Simulation summary

PBEsol+DMFT at 600 K with a fixed double counting predicts that monoclinic Cr5Te8 has a proportion of states on the magnetic ions at the poorer edge of the DMFT band gap, defined as 0 if the gap is absent or set by a broad band of 0.00 %.